Computed values

We ran WC on BaVZnF6 [P312] and found that its volume is 15.8 Å³/atom.
When Ga2AsP(112) [P-4m2] [zincblende (110)]/Ge(110) [Fd-3m], coincidence cell 2 is calculated with r²SCAN+rVV10, the work of separation is 2.17 J/m², the shortest distance across is 2.38 Å and the interface dipole is -0.11 eV.
When electrons in Ba2YInO5 [Cmc21] is calculated with HSE06 + spin-orbit coupling, the highest power factor over relaxation time (300 K) is 2.6 ×10¹⁰ W/(m K² s), the highest power factor over relaxation time (600 K) is 7.2 ×10¹⁰ W/(m K² s) and the highest power factor over relaxation time (900 K) is 13 ×10¹⁰ W/(m K² s).
When NbV2W [P4/mmm] is calculated with r2SCAN meta-GGA, the resistivity times mean free path along worst axis is 9.96 ×10⁻¹⁶ Ω m².